Computed values

With r2SCAN, we obtain for La₂SnO₂S₃ in Pnma, #62 (at T = 300 K) a frequency below which heat is carried (50%) of 46 cm-1 and a frequency below which heat is carried (90%) of 329 cm-1.
With r2SCAN+U, we obtain for the yttrium vanadium oxide Y₂V₂O₇ in P1̄, #2 (at T = 300 K) a frequency below which heat is carried (50%) of 57 cm-1 and a frequency below which heat is carried (90%) of 148 cm-1.
Calculations on niobium monoxide (NbO) in Pm3̄m, #221 (at T = 300 K) with r2SCAN yield a frequency below which heat is carried (50%) of 161 cm-1 and a frequency below which heat is carried (90%) of 241 cm-1.
Calculations on Ba₆Te₅Se in C2/m, #12 (at T = 600 K) with r2SCAN+rVV10 yield a frequency below which heat is carried (50%) of 41 cm-1 and a frequency below which heat is carried (90%) of 77 cm-1.
Calculations on tantalum nitride (TaN) in P6̄2m, #189 (at T = 600 K) with r2SCAN yield a frequency below which heat is carried (50%) of 152 cm-1 and a frequency below which heat is carried (90%) of 201 cm-1.
Calculations on Ni3PdSi4 in P21/m (at 600 K) with r2SCAN yield a frequency below which heat is carried (50%) of 66 cm-1 and a frequency below which heat is carried (90%) of 138 cm-1.
With r2SCAN+rVV10, we obtain for TlV₃O₆(SeO₃)₂ in P6₃, #173 (at T = 600 K) a frequency below which heat is carried (50%) of 120 cm-1 and a frequency below which heat is carried (90%) of 514 cm-1.
With r2SCAN+rVV10, we obtain for GaAsSeS₃ in P1, #1 (at T = 300 K) a frequency below which heat is carried (50%) of 42 cm-1 and a frequency below which heat is carried (90%) of 96 cm-1.
With r2SCAN, we obtain for the silver scandium gallium sulfide Ag₂ScGaS₄ in I4̄, #82 (at T = 300 K) a frequency below which heat is carried (50%) of 27 cm-1 and a frequency below which heat is carried (90%) of 140 cm-1.
With r2SCAN+rVV10, we obtain for the barium lanthanum sulfide BaLa₂S₄ in Pnma, #62 (at T = 300 K) a frequency below which heat is carried (50%) of 41 cm-1 and a frequency below which heat is carried (90%) of 101 cm-1.
With r2SCAN, we obtain for ordered Zr₀.₅Ti₀.₅O₂ in P2/c, #13 (at T = 300 K) a frequency below which heat is carried (50%) of 99 cm-1 and a frequency below which heat is carried (90%) of 331 cm-1.
With r2SCAN+rVV10, we obtain for Sr3TaP3O in Pnma (at 300 K) a frequency below which heat is carried (50%) of 39 cm-1 and a frequency below which heat is carried (90%) of 77 cm-1.
Calculations on chalcopyrite-type zinc tin antimonide (at T = 300 K) with r2SCAN+rVV10 yield a frequency below which heat is carried (50%) of 34 cm-1 and a frequency below which heat is carried (90%) of 74 cm-1.
Calculations on ZnIn₂TeS₃ in P2/m, #10 (at T = 600 K) with r2SCAN+rVV10 yield a frequency below which heat is carried (50%) of 35 cm-1 and a frequency below which heat is carried (90%) of 75 cm-1.
With r2SCAN, we obtain for langasite-type BTGS (at T = 300 K) a frequency below which heat is carried (50%) of 45 cm-1 and a frequency below which heat is carried (90%) of 137 cm-1.
With r2SCAN, we obtain for BeO in F-43m (at 600 K) a frequency below which heat is carried (50%) of 408 cm-1 and a frequency below which heat is carried (90%) of 584 cm-1.